First-principles data

Calculations on CsCl-type SmRh with HSE06 yield a unit cell volume of 43.60 Å³ and a number of atoms in the cell of 2.

Calculations on MoAg (Cmmm) with GGA-PBEsol yield a cell volume (4 atoms) of 62.99 Å³ and a volume per atom of 15.75 Å³.

With LDA, we obtain for Y6InBiO2 (Fm-3m) a volume of the unit cell (Z = 4) of 819.5 Å³ and a volume per atom of 20.49 Å³.

With PET-OMat-S (machine-learned potential), we obtain for RuCoNi2 (F-43m) a unit cell volume of 189.8 Å³, a number of atoms in the cell of 16 and a volume per atom of 11.86 Å³.

Calculations on ScAlN2 (P3m1) with PET-MAD-S 1.6+D3(BJ) (machine-learned potential) yield a unit cell volume of 49.01 Å³, a number of formula units Z of 1 and a volume per atom of 12.25 Å³.

Calculations on CsMo(CO3)2 (R-3) with r²SCAN yield a cell volume (hexagonal axes, 30 atoms) of 445.5 Å³.

With r2SCAN+rVV10, we obtain for Pu2O2BrCl (P4mm) a cell volume V of 114.3 Å³ and a number of formula units Z of 1.

With CHGNet 0.3.0 (machine-learned potential), we obtain for K3WO3F3 (R3) a unit cell volume (hexagonal axes, Z = 3) of 545.4 Å³.

With r2SCAN+rVV10, we obtain for CaSi7N10 (Pc) a conventional cell volume of 423.4 Å³ and a number of atoms in the cell of 36.

With PET-MAD-S 1.6 (machine-learned potential), we obtain for Pd3Ga (P63/mmc) a volume of the unit cell (Z = 2) of 117.7 Å³.

With SevenNet-l3i5 (machine-learned potential), we obtain for gamma-magnesium orthogermanate a unit-cell volume (Z = 8) of 582.1 Å³ and a volume per atom of 10.39 Å³.

With r2SCAN+rVV10, we obtain for beta-cuprous iodide (P-3m1) a unit-cell volume (4 atoms) of 104.7 Å³.

With revPBE, we obtain for ScGa2AlO6 (R3) a unit cell volume (hexagonal axes) of 312.8 Å³ and a number of formula units Z of 3.

With r²SCAN, we obtain for Nb4MoRu3 (Pmmm) a unit-cell volume (Z = 1) of 127.9 Å³.

With GGA-PBE, we obtain for titanium trialuminide (TiAl3) (P4/mmm) a unit cell volume of 65.81 Å³ and a number of atoms in the cell of 4.

With GGA-PBEsol, we obtain for InY6Li (P-6m2) a conventional cell volume (Z = 1) of 223.5 Å³ and a volume per atom of 27.94 Å³.

Calculations on Sc4AsTeSeS (P2/m) with r²SCAN yield a volume of the conventional unit cell of 167.3 Å³, a number of atoms in the cell of 8 and a volume per atom of 20.91 Å³.

With SevenNet-l3i5 (machine-learned potential), we obtain for Li4ZrS3O (Cmc21) a unit cell volume of 646.7 Å³ and a number of atoms in the cell of 36.

With r2SCAN+rVV10, we obtain for AgCuF3 (Pnma) a unit cell volume of 244.0 Å³ and a number of atoms in the cell of 20.

With r²SCAN, we obtain for BaSr2Pt7B2 (R-3m) a volume of the conventional unit cell (hexagonal axes) of 641.2 Å³, a number of formula units Z of 3 and a volume per atom of 17.81 Å³.

Calculations on lead zirconate titanate 50/50 (Pb2ZrTiO6) (Pmm2) with GGA-PBEsol yield a volume of the unit cell (10 atoms) of 138.0 Å³.

Calculations on Ca3Al2Te6 (R3) with LDA yield a cell volume (hexagonal axes) of 1157 Å³ and a number of atoms in the cell of 33.

Calculations on wurtzite CdSe (P63mc) with PBE+D3 yield a cell volume of 114.2 Å³ and a number of formula units Z of 2.

Calculations on La2Os4Ga3CuC2 (I4mm) with r²SCAN yield a volume of the unit cell of 382.7 Å³ and a number of atoms in the cell of 24.